First-principles data

* CuP₂ (P2₁/c): r²SCAN gap slope with pressure 2.4 meV/GPa, calculated gap slope with log volume -0.23 eV, calculated least direct gap slope with log volume 0.09 eV, hydrostatic bulk modulus 98.6 GPa
* AgMgNiF₆(011) (C2/c), F-terminated, with 2 F beneath, from the bulk band edges: r2SCAN+U surface electron affinity 7.1 eV
* SrScPt₂Cu (I4̄m2): r²SCAN quadrupole coupling size (Sc) 10.7 MHz, highest NQR line (Sc) 2.29 MHz, field gradient Vzz (Cu) -1.37 ×10²¹ V/m², field gradient's asymmetry (Cu) 0.00, quadrupole coupling size (Cu) 7.30 MHz, highest NQR line (Cu) 3.65 MHz
* ZnBeO₂ (Pna2₁): r²SCAN magnetic moment 0.0 μB per atom